Compound; Space group; Theory; Result
monoclinic Br4CaLa; C2/c; r2SCAN+rVV10; "unit cell volume 717.6 Å³; number of formula units Z 4"
monoclinic RuSbTe4; Pm; r2SCAN+rVV10; cell volume (Z = 12) 2044 Å³
tetragonal La6LiMg3Sr2; I4mm; r2SCAN; "volume of the unit cell 872.1 Å³; number of formula units Z 2"
tetragonal Dy2S3Sc; I4/mmm; PBEsol; "cell volume (12 atoms) 231.0 Å³; volume per atom 19.25 Å³"
monoclinic BaLaNO; Cm; vdW-DF2; cell volume (Z = 2) 171.6 Å³
rhombohedral AlBeHO3; R3m; r2SCAN+rVV10; "unit-cell volume (hexagonal axes) 132.3 Å³; number of atoms in the cell 18"
orthorhombic indium(III) phosphate; Imma; r2SCAN+rVV10; cell volume V (72 atoms) 999.4 Å³
hexagonal AsGeLa2Pd2; P-6m2; PET-OMAD-S (machine-learned potential); "unit cell volume 131.6 Å³; number of atoms in the cell 6"
Ca2Pd2In; C2/c; r2SCAN+rVV10; "cell volume 451.8 Å³; number of formula units Z 4"
tetragonal Cu4Ti3; I4/mmm; r2SCAN; "unit cell volume 192.4 Å³; number of atoms in the cell 14; volume per atom 13.74 Å³"
rhombohedral ordered In0.5Ga0.5S0.5Se0.5; R3m; MACE-MPA-0+D3(BJ) (machine-learned potential); "volume of the unit cell (hexagonal axes) 620.7 Å³; number of atoms in the cell 24"
rhombohedral SSb2Se2; R-3m; rev-vdW-DF2; "cell volume V (hexagonal axes) 390.9 Å³; number of formula units Z 3"